DFT results

Formula, Space group, Method, Remark, Result
NiPd2Sn, P4/mmm, r2SCAN, -, density 10.80 g cm⁻³; mean nearest-neighbor separation 2.767 angstrom; average nearest-neighbor distance around Pd (CN = 12) 2.769 angstrom; average nearest-neighbor distance around Ni (CN = 12) 2.769 angstrom
V2NiS4, "P-3m1, #164", r2SCAN+rVV10, -, density 4.60 g cm⁻³; ΔE vs. competing phases 133 meV/atom; cohesive energy (E_coh) 4.79 eV per atom; electronic density of states at the Fermi level N(EF) 0.37 per eV per atom
PbVNi2, "Cmmm, #65", r2SCAN, -, density 9.41 g cm⁻³; cohesive energy (E_coh) 4.19 eV per atom; electronic density of states at the Fermi level N(EF) 0.624 per eV per atom
Pb2ZrTiO6 (lead zirconate titanate 50/50), "Cc, #9", r2SCAN, -, density 7.89 g cm⁻³
Co2Ni2SeS7, "Pm, #6", r2SCAN, -, density 4.83 g cm⁻³; ΔE vs. competing phases 35 meV/atom; cohesive energy (E_coh) 3.90 eV per atom; electronic density of states at the Fermi level N(EF) 0.23 per eV per atom
SnCoF4, "P21/c, #14", r2SCAN+U+rVV10, -, density 5.05 g cm⁻³; ΔE vs. competing phases 7 meV/atom
CdZn2Te3, Cc, r2SCAN+rVV10, -, density 5.75 g cm⁻³; ΔE vs. competing phases 5 meV/atom; cohesive energy (E_coh) 2.56 eV per atom
amorphous In91Mg9 oxide, -, r2SCAN+rVV10, a learned potential made the glass, density 6.70 g cm⁻³